[DFT-r2SCAN] Rh3Ti (Pm-3m), T = 300 K: median mean free path of heat-carrying phonons = 24 nm, median group velocity vg of the heat carriers = 2.1 km s⁻¹, median relaxation time τ of the heat carriers = 12 ps